Computed values

C8H11N3O6S [P-1]; r²SCAN+rVV10; formation energy: -0.55 eV/atom